Ti1 Zn5 (Cmmm)
functional: r2SCAN
distance to the convex hull: 16 meV atom⁻¹
crystal binding energy relative to isolated atoms: 2.15 eV atom⁻¹
density of states at the Fermi level: 0.38 per eV per atom
bare Sommerfeld coefficient: 5.40 mJ/(mol K²)
density: 7.18 g/cm3

Mg1 Na2 O6 Rh2 (C2/m)
functional: r2SCAN
distance to the convex hull: 16 meV atom⁻¹
crystal binding energy relative to isolated atoms: 4.44 eV atom⁻¹
density of states at the Fermi level: 0.18 per eV per atom
bare Sommerfeld coefficient: 4.6 mJ/(mol K²)
density: 4.89 g/cm3

V2Rh3Ir3 (P-6m2)
functional: r2SCAN
distance to the convex hull: 0.0 meV atom⁻¹
crystal binding energy relative to isolated atoms: 6.38 eV atom⁻¹
density of states at the Fermi level: 0.44 per eV per atom
bare Sommerfeld coefficient: 8.32 mJ/(mol K²)
density: 15.07 g/cm3
ΔHf (incl. SOC): -0.498 eV atom⁻¹

P1 Te5 Y5 (C2/m)
functional: r2SCAN+rVV10
distance to the convex hull: 30 meV atom⁻¹
crystal binding energy relative to isolated atoms: 5.14 eV atom⁻¹
density of states at the Fermi level: 0.35 per eV per atom
bare Sommerfeld coefficient: 9.1 mJ/(mol K²)
density: 5.62 g/cm3
ΔHf (incl. SOC): -1.701 eV atom⁻¹

Hf4C2BiP (P-6m2)
functional: r2SCAN
distance to the convex hull: 55 meV atom⁻¹
crystal binding energy relative to isolated atoms: 6.74 eV atom⁻¹
density of states at the Fermi level: 0.41 per eV per atom
bare Sommerfeld coefficient: 7.68 mJ/(mol K²)
density: 12.2 g/cm3
ΔHf (incl. SOC): -0.942 eV atom⁻¹

Ag1 C1 Y3 (Pm-3m)
functional: r2SCAN
distance to the convex hull: 81 meV atom⁻¹
crystal binding energy relative to isolated atoms: 4.87 eV atom⁻¹
density of states at the Fermi level: 0.68 per eV per atom
bare Sommerfeld coefficient: 8.00 mJ/(mol K²)
density: 5.47 g/cm3

Ca1 Ga1 La2 O1 (P4/mmm)
functional: r2SCAN
distance to the convex hull: 74 meV atom⁻¹
crystal binding energy relative to isolated atoms: 4.64 eV atom⁻¹
density of states at the Fermi level: 0.47 per eV per atom
bare Sommerfeld coefficient: 5.55 mJ/(mol K²)
density: 5.57 g/cm3

Hf1 Y7 (Fm-3m)
functional: r2SCAN
distance to the convex hull: 154 meV atom⁻¹
crystal binding energy relative to isolated atoms: 4.25 eV atom⁻¹
density of states at the Fermi level: 1.22 per eV per atom
bare Sommerfeld coefficient: 23.12 mJ/(mol K²)
density: 5.22 g/cm3
ΔHf (incl. SOC): 0.154 eV atom⁻¹